Simulation summary

CuAlTeS (space group Cc) was studied in r2SCAN, where its refractive index for light polarized along the b axis equals 2.738.

Within r2SCAN and r2SCAN+rVV10, MgInAlSe₄ (space group I4̄) is found to have a no of 2.311 and an index of refraction for c-polarized light of 2.348.